Computed values

compound & symmetry & system & method & remark & result \\
\hline
Na3As-type lithium phosphide & - & $\mathrm{Zn_{Li}}$ center, site 2b at 0 0 0.25, in the growth that favours it most & r2SCAN with HSE06 band edges & - & formation energy in the +1 charge state with the Fermi level at the valence band maximum -0.82 eV; formation energy in the 0 charge state with the Fermi level at the valence band maximum 0.44 eV; formation energy in the -1 charge state with the Fermi level at the valence band maximum 2.28 eV \\
monoclinic MgZnInBr$_{5}$ (magnesium zinc indium bromide) & C2/c & - & r2SCAN+rVV10 & - & shortest Zn–Br distance 2.40 Å; shortest Mg–Br distance 2.56 Å; shortest In–Br distance 3.19 Å \\
tetragonal Sc$_{2}$Mg$_{2}$Ag intermetallic & I4/mmm & - & DFT-r2SCAN & - & ε$_{2}$^inter(0.5 eV) 44; ε$_{2}$^inter(0.75 eV) 47; ε$_{2}$^inter(1 eV) 36; ε$_{2}$^inter(1.25 eV) 28; ε$_{2}$^inter(1.5 eV) 21; ε$_{2}$^inter(2 eV) 13 \\
Ti2Pd3Au3 & R32 & - & DFT-r2SCAN & - & real permittivity ε′ at 633 nm 3.8; absorptive part ε$_{2}$ of the complex permittivity for 633 nm light 19 \\
La3AgGeTe7 & P63 & at 600 K & r2SCAN+rVV10 & - & heat-carrier mean free path (median) 20 nm; median v$_{g}$ (heat carriers) 1.8 km s⁻¹; median τ$_{ph}$ (heat carriers) 11 ps \\
triclinic C$_{15}$H$_{8}$Co$_{2}$MoO$_{8}$ & P-1 & - & r2SCAN+rVV10 & - & mean atoms-in-molecules (AIM) basin volume for Co 10.5 Å^3; mean atoms-in-molecules (AIM) basin volume for Mo 13.0 Å^3; mean atoms-in-molecules (AIM) basin volume for H 6.4 Å^3; mean atoms-in-molecules (AIM) basin volume for C 10.2 Å^3; mean atoms-in-molecules (AIM) basin volume for O 19.2 Å^3 \\
rhombohedral CrPb$_{3}$SeTe$_{3}$ & R3m & - & PBEsol+SOC & - & net spin moment 0.49 μB/atom \\
rhombohedral Sc$_{4}$RhZn$_{2}$In intermetallic & R-3m & - & DFT-r2SCAN & - & wavelength at the reflectance minimum 480 nm; dip reflectance 41 % \\
orthorhombic ZrV$_{2}$WN$_{2}$ (zirconium vanadium tungsten nitride) & Pmma & - & DFT-r2SCAN & - & volume per atom 11.8 Å^3/atom \\
Cu3Au-type PtNi$_{3}$ & - & - & WC & - & volume per atom 11.7 Å^3/atom \\
trigonal TlFeW$_{2}$O$_{8}$ (thallium iron tungsten oxide) & P-3m1 & - & r2SCAN+SOC & - & Fe orbital magnetic moment (spin quantization axis along a) 0.003 Bohr magnetons \\
monoclinic Ba$_{2}$WO$_{3}$F$_{4}$ & Cc & $\mathrm{Pm_{Ba}}$ center, site 4a at 0 0.12 0 & r2SCAN with HSE06 band edges & further charges may be stable & photoluminescence linewidth at 300 K for recombination of a valence-band hole with the defect in charge state 0 0.72 eV \\